[DFT (r2SCAN)] Zr6IrPt (space group I4/mmm): number of electrons in occupied 4d states per Zr atom = 3.1, normalized first moment of the occupied Zr 4d projected density of states about E_F = -1.70 eV, number of electrons in occupied 5d states per Ir atom = 8.0, normalized first moment of the occupied Ir 5d projected density of states about E_F = -3.06 eV, number of electrons in occupied 5d states per Pt atom = 8.9, normalized first moment of the occupied Pt 5d projected density of states about E_F = -4.05 eV
[DFT (r2SCAN)] Zr2ON2 (space group I4/mmm): E_hull = 53 meV atom⁻¹, energy of cohesion = 7.11 eV atom⁻¹, ρ_calc = 4.23 g cm⁻³
[DFT (PBEsol)] NbPt (space group Amm2): near-Fermi-level density of states (DOS, window half-width ≈ 0.2 eV) = 1.098 states/eV per atom
[DFT (r2SCAN)] PdTiTeO6 (space group P-31c): B_0 = 140 GPa